DFT results

| compound | symmetry | method | remark | result |
|---|---|---|---|---|
| FrK₂H₃ | P3̄m1 | PET-MAD-S 1.6+D3(BJ) (machine-learned potential) | - | unit-cell volume (6 atoms) 156.8 Å³ |
| NbMo₄Pt₂Rh | P4̄m2 | MACE-MPA-0 (machine-learned potential) | - | unit-cell volume (8 atoms) 128.2 Å³ |
| TlGeSbBr₆ | P312 | r²SCAN | - | unit-cell volume 326.4 Å³; number of formula units Z 1 |
| ScInPbBr6 | P312 | PBEsol | - | unit-cell volume 313.2 Å³; number of formula units Z 1 |
| BaMgAu2Zn | I-4m2 | r²SCAN | - | unit-cell volume (Z = 2) 239.1 Å³ |
| Cu3S8 | R-3 | r2SCAN+rVV10 | - | unit-cell volume (hexagonal axes, 33 atoms) 562.0 Å³ |
| Na₅InS₄ | Pmn2₁ | r²SCAN | - | unit-cell volume (Z = 2) 485.2 Å³ |
| RbNaGe2O5 | P21 | HSE06 | - | unit-cell volume 301.5 Å³; number of formula units Z 2 |
| SrLa₂O₂(O₂)₂ | C2/m | r²SCAN | - | unit-cell volume (18 atoms) 277.6 Å³ |
| ordered Ti₃ZnAl₁.₅In₀.₅ | I4mm | SevenNet-l3i5 (machine-learned potential) | - | unit-cell volume (24 atoms) 390.9 Å³ |
| W₃C₂ | Amm2 | r²SCAN | - | unit-cell volume (40 atoms) 463.6 Å³ |
| Sc2S2Se | R-3m | HSE06+D3 | - | unit-cell volume (hexagonal axes) 341.8 Å³; number of formula units Z 3 |
| CsPr₂LuI₂O₁₂ | R3̄ | r2SCAN0 | - | unit-cell volume (hexagonal axes, Z = 3) 961.2 Å³ |
| UCu₅ | F4̄3m | PBE | - | unit-cell volume 350.9 Å³; number of atoms in the cell 24 |
| Hg₃S₂Se | Imm2 | PET-MAD-S 1.6 (machine-learned potential) | - | unit-cell volume 327.6 Å³; number of atoms in the cell 12 |
| AgMnO₃ | R3̄ | r2SCAN+U | - | unit-cell volume (hexagonal axes, 30 atoms) 336.0 Å³ |
| Ba₂MgInAu₄Zn₄ | C2/m | PBEsol | - | unit-cell volume (24 atoms) 531.0 Å³ |
| CoCu | P6₃/mmc | MEAM (force field) | - | unit-cell volume (4 atoms) 46.46 Å³ |
| Mg₃Mn₂FePt₆ | Cmmm | HSE06 | not the ground state | unit-cell volume 367.5 Å³; number of atoms in the cell 24; volume per atom 15.31 Å³ |
| EuSn | Cmcm | r²SCAN | - | unit-cell volume (Z = 4) 257.8 Å³; volume per atom 32.23 Å³ |
| NiCoB₂ | I4̄m2 | LDA | - | unit-cell volume 121.6 Å³; number of atoms in the cell 16 |
| Mo6SnS8 | R-3 | LDA | - | unit-cell volume (hexagonal axes, Z = 3) 793.6 Å³ |
| GeSb2Se4 | R-3m | LDA | - | unit-cell volume (hexagonal axes, 21 atoms) 487.6 Å³; volume per atom 23.22 Å³ |
| Ti₃Ir₃Al₂ | R3m | PBEsol | - | unit-cell volume (hexagonal axes, Z = 3) 344.2 Å³ |